| formula | symmetry | theory | result |
|---|---|---|---|
| TlLa3Mo6O24 | P1 | r2SCANh | volume of the conventional unit cell (34 atoms) 502.2 Å³; volume per atom 14.77 Å³ |
| InZnAgAu | F-43m, no. 216 | r2SCAN | volume of the conventional unit cell 283.0 Å³; number of formula units Z 4; volume per atom 17.69 Å³ |